Simulation summary

formula & symmetry & method & result \\
\hline
NbBeSi & P63/mmc, #194 & r2SCAN & unit-cell volume 77.34 Å³; number of formula units Z 2 \\
Mg5Ag3 & I4/mcm, #140 & r2SCAN & unit-cell volume 616.0 Å³; number of atoms in the cell 32 \\